## monoclinic CdAg2SiSe2S2 (space group C2)
GW (G0W0@r2SCAN) results
calculated band gap: 1.85 eV